Simulation summary

TlAsO₂ (Cc, No. 9) | r2SCAN+rVV10 | Tl 6s PDOS per atom integrated over occupied states: 1.7 | band center ε_6s − E_VBM of occupied Tl states: -3.11 eV | Tl 6p PDOS per atom integrated over occupied states: 0.8 | band center ε_6p − E_VBM of occupied Tl states: -2.92 eV | As 4s PDOS per atom integrated over occupied states: 1.3 | band center ε_4s − E_VBM of occupied As states: -7.18 eV
Rb₄TlF₅ (I4, No. 79) | r2SCAN meta-GGA | energy above the convex hull: 6 meV atom⁻¹ | cohesion energy: 3.61 eV/atom | density ρ: 4.79 g cm⁻³ | SOC-corrected formation energy: -2.650 eV/atom
CsPdHg₃ (Pm-3m, No. 221) | r2SCAN meta-GGA | imaginary part of the interband dielectric function at 0.5 eV: 35 | imaginary part of the interband dielectric function at 0.75 eV: 17 | imaginary part of the interband dielectric function at 1 eV: 9.2 | imaginary part of the interband dielectric function at 1.25 eV: 5.2 | imaginary part of the interband dielectric function at 1.5 eV: 5.1 | imaginary part of the interband dielectric function at 2 eV: 5.4
BaCu₃InS₄ (Ama2, No. 40) | r2SCAN shifted to the HSE06 gap | n(0): 2.56 | electronic dielectric constant: 6.54 | RI at 589 nm: 2.84 | birefringence in the long-wavelength limit: 0.015 | double refraction for 589 nm light: 0.141 | optical absorption edge at 1 μm⁻¹ (direct transitions only): 2.14 eV
CuHf15O32 (P1) | PBE0 | formation energy from the elements: -3.37 eV/atom
OsInGaAl (Pmn2₁, No. 31) | r2SCAN+rVV10 | magnetic moment per atom: 0.00 μB per atom
La₂PtCuGe₄ (Amm2, No. 38) | r2SCAN meta-GGA | real part of the dielectric function at 633 nm: 0.70 | absorptive part ε_2 of the complex permittivity for 633 nm light: 19
LaRhBi₂ (P4/nmm, No. 129) | r2SCAN+rVV10 | imaginary part of the interband dielectric function at 0.5 eV: 92 | imaginary part of the interband dielectric function at 0.75 eV: 56 | imaginary part of the interband dielectric function at 1 eV: 26 | imaginary part of the interband dielectric function at 1.25 eV: 15 | imaginary part of the interband dielectric function at 1.5 eV: 13 | imaginary part of the interband dielectric function at 2 eV: 11
Na₃Ca₂UO₆ (C2/m, No. 12) | r2SCAN+U shifted to the HSE06 gap | optical absorption edge at 1 μm⁻¹ (direct transitions only): 4.15 eV | theoretical onset–gap separation (E_onset − E_gap): 0.10 eV | optical absorption edge at 10 μm⁻¹ (direct transitions only): 5.84 eV | direct contribution to the absorption coefficient at 589 nm: 0.00 per μm | ideal solar conversion efficiency of a 0.5 micron thick PV cell without phonon-assisted absorption: 0.0 %
C₃H₈S₂ (P2₁/c, No. 14) | r2SCAN+rVV10 | electron band mass: 1.60 m0
V₃W₅ (Im-3m, No. 229), biaxially strained by +1.5% in the (110) plane, cell otherwise fixed | r2SCAN meta-GGA | lowest zone-center optical phonon frequency (negative if imaginary): 144.1 1/cm
CuP₃O₉ (Cc, No. 9) | r2SCAN meta-GGA | magnetic moment per atom: 0.15 μB per atom